Computed values

crystal & space group & case & functional & result \\
\hline
Zr3Cu3Al2 & P6_3/mcm & - & DFT-r2SCAN & average imaginary part of the interband relative permittivity (800–2500 nm) 36 \\
Nb6C2ON3 & Cm & -1.2% biaxial strain in the (001) plane & DFT-r2SCAN & unit-cell parameter a 10.43 Å; lattice parameter b 5.787 Å; lattice constant c 5.228 Å; crystallographic density Dx 7.673 g/cc; mean NN distance 2.082 Å; shortest C nearest-neighbour distance 2.072 Å \\
W2NiRh & Pmm2 & - & DFT-r2SCAN & reflectance (λ = 450 nm) 55 %; reflectance (λ = 550 nm) 56 %; reflectance (λ = 633 nm) 57 %; reflectance (λ = 650 nm) 58 % \\
SrSeO4 (strontium selenate) & Cmcm & - & DFT-r2SCAN & ratio of bulk modulus to shear modulus 2.39; vl 4.48 km s⁻¹; transverse elastic wave velocity vt 2.32 km s⁻¹; average sound velocity 2.60 km s⁻¹; Debye characteristic temperature 308 K; κL,min 0.81 W/mK \\
GaAlGe & F-43m & - & DFT-r2SCAN & imaginary part of the interband dielectric function at 3 eV 3.9; imaginary part of the interband dielectric function at 5 eV 5.3 \\
OsAsSe & P2_1/c & - & DFT-r2SCAN & cell volume per atom 17.8 Å3/atom \\
ordered CuGa0.5Al0.5Se2 & I-42m & hydrogen interstitial, in the growth that favours it most & r2SCAN with HSE06 band edges & defect formation energy ΔHD,q (q = +1, EF = EV) 1.24 eV; defect formation energy ΔHD,q (q = -1, EF = EV) 2.78 eV \\
Pt3Cd & Pm-3m & on the lattice of Pt3In & HISS+SOC & wavenumber of the lowest-lying optical phonon at the Brillouin zone centre (negative if imaginary) 118.7 1/cm \\